Calculated properties

When K3Cu2PdF9 in P4/mmm is calculated with DFT-r2SCAN, the volume of the conventional unit cell (Z = 1) is 208.0 Å³ and the volume per atom is 13.87 Å³.

We ran r2SCAN+rVV10 on EuCl3 in P21/m and found that its volume of the conventional unit cell (8 atoms) is 196.5 Å³.

When InP in R-3m is calculated with PET-MAD-S 1.6 (machine-learned potential), the volume of the conventional unit cell (hexagonal axes, 12 atoms) is 309.4 Å³ and the volume per atom is 25.78 Å³.

We ran DFT-PBEsol on Ca4Ga6O13 in I-43m and found that its volume of the conventional unit cell (Z = 2) is 722.9 Å³ and its volume per atom is 15.71 Å³.

When YVO4 in I4_1/amd is calculated with LAK, the volume of the conventional unit cell (Z = 4) is 325.9 Å³.

When WC-type TaC is calculated with DFT-PBEsol, the volume of the conventional unit cell is 22.68 Å³ and the number of formula units Z is 1.

We ran DFT-r2SCAN on RbCON in R-3c and found that its volume of the conventional unit cell (hexagonal axes) is 1165 Å³ and its number of atoms in the cell is 72.

We ran DFT-PBEsol on Ti3Cu4 in I4/mmm and found that its volume of the conventional unit cell is 188.5 Å³, its number of formula units Z is 2 and its volume per atom is 13.47 Å³.

We ran DFT-r2SCAN on BaRh3Al2 in P6/mmm and found that its volume of the conventional unit cell (6 atoms) is 109.6 Å³.

We ran rMS-RPBEl on NbGa in P2_1/m and found that its volume of the conventional unit cell (Z = 2) is 65.65 Å³.

When CSi2 in P3m1 is calculated with DFT-PBE, the volume of the conventional unit cell (Z = 4) is 151.2 Å³.

When Sn3O4 in P2_1/c is calculated with r2SCAN+rVV10, the volume of the conventional unit cell (14 atoms) is 226.1 Å³.

When Zr3PbC in Cmcm is calculated with DFT-PBEsol, the volume of the conventional unit cell (Z = 4) is 379.8 Å³.

When Ba2ZnBiSb in Cmc2_1 is calculated with DFT-PBEsol, the volume of the conventional unit cell (Z = 4) is 719.0 Å³ and the volume per atom is 35.95 Å³.

When TiZn2Sb in P4/mmm is calculated with BLYP, the volume of the conventional unit cell is 75.80 Å³, the number of atoms in the cell is 4 and the volume per atom is 18.95 Å³.

When SrPdTe in P6_3/mmc is calculated with DFT-PBE, the volume of the conventional unit cell is 162.5 Å³ and the number of formula units Z is 2.

We ran PET-OMAD-S (machine-learned potential) on GaP and found that its volume of the conventional unit cell (8 atoms) is 160.8 Å³.

We ran DFT-r2SCAN on Mn3B4 in Immm (remark: doubtful) and found that its volume of the conventional unit cell (14 atoms) is 113.8 Å³.

When SrCd6Zn4 in P-6m2 is calculated with HISS, the volume of the conventional unit cell is 235.3 Å³, the number of formula units Z is 1 and the volume per atom is 21.39 Å³.

We ran MACE-MPA-0 (machine-learned potential) on TaO2Br in P4/mmm and found that its volume of the conventional unit cell (Z = 1) is 80.57 Å³.

We ran DFT-r2SCAN on Cs2VMnF6 in Fm-3m and found that its volume of the conventional unit cell (40 atoms) is 632.6 Å³.

When MgTcB4 in Pbam is calculated with DFT-r2SCAN, the volume of the conventional unit cell (Z = 4) is 228.0 Å³ and the volume per atom is 9.500 Å³.

When Sc11Mg9Pd4 in Cmmm is calculated with DFT-r2SCAN, the volume of the conventional unit cell is 1034 Å³, the number of formula units Z is 2 and the volume per atom is 21.55 Å³.

We ran DFT-PBE on La2LuScO6 in P3m1 and found that its volume of the conventional unit cell is 145.3 Å³, its number of atoms in the cell is 10 and its volume per atom is 14.53 Å³.

We ran DFT-r2SCAN on Tl2Te in Immm and found that its volume of the conventional unit cell is 241.9 Å³ and its number of atoms in the cell is 6.

We ran r2SCANh on half-Heusler ZrCoBi and found that its volume of the conventional unit cell (Z = 4) is 233.6 Å³.

We ran r2SCAN+U+rVV10 on Fe2Cr4O15 in C2 and found that its volume of the conventional unit cell is 631.3 Å³, its number of atoms in the cell is 42 and its volume per atom is 15.03 Å³.

We ran PBEsol+D3 on CrB-type CaSi in Cmcm and found that its volume of the conventional unit cell (8 atoms) is 181.2 Å³ and its volume per atom is 22.65 Å³.

When In5GaP4Sb2 in Pmm2 is calculated with DFT (LDA), the volume of the conventional unit cell is 323.0 Å³ and the number of formula units Z is 1.

When GaC3N5 in P1 is calculated with r2SCAN+rVV10, the volume of the conventional unit cell is 1148 Å³, the number of formula units Z is 8 and the volume per atom is 15.94 Å³.

When RbKSe in Pnma is calculated with mBEEF, the volume of the conventional unit cell is 444.0 Å³ and the number of atoms in the cell is 12.

When SrLa2Ga2O7 in I4/mmm is calculated with DFT-r2SCAN, the volume of the conventional unit cell is 307.0 Å³ and the number of atoms in the cell is 24.